Crystal	Space group	Method	Conventional cell volume (Z = 1) [Å³]
Ca₇Sn₁₆IrO₃₂	P1	DFT (r2SCAN)	852.9